Calculated properties

## pyrochlore cadmium pyrotantalate (Cd2Ta2O7), element: Cd
r2SCAN, harmonic results
r2SCAN first phonon gap ω_top/ω_bottom (no gap = 1): 1.02
E_ZPE (r2SCAN): 58.7 meV per atom
S_vib(298 K, r2SCAN): 274 J/(mol K)
average vibrational frequency of Cd (r2SCAN): 98 1/cm
mean force constant of Cd (r2SCAN): 93 N/m
r2SCAN rms vibrational amplitude of Cd per Cartesian direction at 0 K: 0.0439 Å

## GdPaO4 (#141)
harmonic phonons (r2SCAN, with PBEsol's Born charges) results
r2SCAN first phonon gap ω_top/ω_bottom (no gap = 1): 1.01
E_ZPE (r2SCAN): 59.0 meV per atom
S_vib(298 K, r2SCAN): 127.8 J/(mol K)
C_V(298 K) from r2SCAN harmonic phonons: 120.6 J/(mol K)

## Sc6Ni3P4S2 (#63)
r2SCAN, harmonic results
r2SCAN first phonon gap ω_top/ω_bottom (no gap = 1): 1.05
E_ZPE (r2SCAN): 43.5 meV per atom
S_vib(298 K, r2SCAN): 384 J/(mol K)

## GeSi2C3 (Cmc21)
r2SCAN+rVV10, harmonic results
r2SCAN first phonon gap ω_top/ω_bottom (no gap = 1): 1.22
E_ZPE (r2SCAN): 104.2 meV per atom
S_vib(298 K, r2SCAN): 60.6 J/(mol K)

## NiBe3 (#221), element: Ni
r2SCAN, harmonic results
r2SCAN first phonon gap ω_top/ω_bottom (no gap = 1): 1.77
E_ZPE (r2SCAN): 75.7 meV per atom
S_vib(298 K, r2SCAN): 60.4 J/(mol K)
average vibrational frequency of Ni (r2SCAN): 180 1/cm
mean force constant of Ni (r2SCAN): 139 N/m
r2SCAN rms vibrational amplitude of Ni per Cartesian direction at 0 K: 0.043 Å

## PdPtBe4 (#22), element: Be
r2SCAN, harmonic results
r2SCAN first phonon gap ω_top/ω_bottom (no gap = 1): 1
E_ZPE (r2SCAN): 61.8 meV per atom
S_vib(298 K, r2SCAN): 120.6 J/(mol K)
average vibrational frequency of Be (r2SCAN): 427 1/cm
mean force constant of Be (r2SCAN): 102 N/m
r2SCAN rms vibrational amplitude of Be per Cartesian direction at 0 K: 0.0693 Å

## layered alpha-lithium aluminium oxide (LiAlO2)
r2SCAN, harmonic results
r2SCAN first phonon gap ω_top/ω_bottom (no gap = 1): 1
E_ZPE (r2SCAN): 85.3 meV per atom
S_vib(298 K, r2SCAN): 46.0 J/(mol K)
lab value: LiAlO2 (phase not stated): standard entropy = 53.3 J/(mol K) (298 K)

## Ba3Hf2O7 (I4/mmm)
r2SCAN, harmonic results
r2SCAN first phonon gap ω_top/ω_bottom (no gap = 1): 1.03
E_ZPE (r2SCAN): 49.1 meV per atom
S_vib(298 K, r2SCAN): 324 J/(mol K)

## hexagonal calcium monoaluminate (CaAl2O4)
r2SCAN, harmonic results
r2SCAN first phonon gap ω_top/ω_bottom (no gap = 1): 1.05
E_ZPE (r2SCAN): 81.9 meV per atom
S_vib(298 K, r2SCAN): 114.1 J/(mol K)
lab value: CaAl2O4 (P21/c): standard entropy = 114 J/(mol K) (298 K)

## Ti3GaC4 (#221)
r2SCAN, harmonic results
r2SCAN first phonon gap ω_top/ω_bottom (no gap = 1): 1
E_ZPE (r2SCAN): 72.6 meV per atom
S_vib(298 K, r2SCAN): 128.8 J/(mol K)

## Ti6ON2 (#162)
r2SCAN, harmonic results
r2SCAN first phonon gap ω_top/ω_bottom (no gap = 1): 1.14
E_ZPE (r2SCAN): 62.0 meV per atom
S_vib(298 K, r2SCAN): 165.6 J/(mol K)
harmonic vibrational heat capacity per unit volume at 298 K calculated with r2SCAN: 2.714 MJ/(m³·K)

## BaSnAs2 (I4/mcm)
r2SCAN, harmonic results
r2SCAN first phonon gap ω_top/ω_bottom (no gap = 1): 1.1
E_ZPE (r2SCAN): 22.6 meV per atom
S_vib(298 K, r2SCAN): 166.4 J/(mol K)

## NbFeB3 (Cmcm)
r2SCAN, harmonic results
r2SCAN first phonon gap ω_top/ω_bottom (no gap = 1): 1.28
E_ZPE (r2SCAN): 84.6 meV per atom
S_vib(298 K, r2SCAN): 68.5 J/(mol K)

## Zr3Al (#139)
r2SCAN, harmonic results
r2SCAN first phonon gap ω_top/ω_bottom (no gap = 1): 1.04
E_ZPE (r2SCAN): 30.7 meV per atom
S_vib(298 K, r2SCAN): 132.8 J/(mol K)

## ordered Ta0.5Nb0.5C (#166)
r2SCAN, harmonic results
r2SCAN first phonon gap ω_top/ω_bottom (no gap = 1): 2.32
E_ZPE (r2SCAN): 69.7 meV per atom
S_vib(298 K, r2SCAN): 39.2 J/(mol K)

## Ni5CoS8 (#166)
r2SCAN, harmonic results
r2SCAN first phonon gap ω_top/ω_bottom (no gap = 1): 1
E_ZPE (r2SCAN): 49.7 meV per atom
S_vib(298 K, r2SCAN): 312 J/(mol K)

## CoSc3O6 (#148)
r2SCAN, harmonic results
r2SCAN first phonon gap ω_top/ω_bottom (no gap = 1): 1
E_ZPE (r2SCAN): 73.7 meV per atom
S_vib(298 K, r2SCAN): 149 J/(mol K)

## AgZn2BO4 (#31)
r2SCAN, harmonic results
r2SCAN first phonon gap ω_top/ω_bottom (no gap = 1): 1.15
E_ZPE (r2SCAN): 75.2 meV per atom
S_vib(298 K, r2SCAN): 162.4 J/(mol K)

## RuZn5 (Immm), element: Zn
r2SCAN, harmonic results
r2SCAN first phonon gap ω_top/ω_bottom (no gap = 1): 1
E_ZPE (r2SCAN): 28.2 meV per atom
S_vib(298 K, r2SCAN): 213.0 J/(mol K)
average vibrational frequency of Zn (r2SCAN): 153 1/cm
mean force constant of Zn (r2SCAN): 105 N/m
r2SCAN rms vibrational amplitude of Zn per Cartesian direction at 0 K: 0.0456 Å

## B2 YRh (#221)
r2SCAN, harmonic results
r2SCAN first phonon gap ω_top/ω_bottom (no gap = 1): 1
E_ZPE (r2SCAN): 23.8 meV per atom
S_vib(298 K, r2SCAN): 77.6 J/(mol K)

## CsAcNb2O7 (#123)
r2SCAN, harmonic results
r2SCAN first phonon gap ω_top/ω_bottom (no gap = 1): 1.03
E_ZPE (r2SCAN): 57.7 meV per atom
S_vib(298 K, r2SCAN): 283 J/(mol K)

## orthorhombic calcium zirconium trioxide (CaZrO3)
r2SCAN, harmonic results
r2SCAN first phonon gap ω_top/ω_bottom (no gap = 1): 1.29
E_ZPE (r2SCAN): 60.3 meV per atom
S_vib(298 K, r2SCAN): 101.5 J/(mol K)
lab value: standard entropy = 100.08 J/(mol K) (298 K)

## Ca3Sn2N2 (#139)
r2SCAN, harmonic results
r2SCAN first phonon gap ω_top/ω_bottom (no gap = 1): 1.4
E_ZPE (r2SCAN): 41.9 meV per atom
S_vib(298 K, r2SCAN): 210.7 J/(mol K)

## Mn3Co4Ge (#166)
r2SCAN, harmonic results
r2SCAN first phonon gap ω_top/ω_bottom (no gap = 1): 1
E_ZPE (r2SCAN): 42.3 meV per atom
S_vib(298 K, r2SCAN): 199.2 J/(mol K)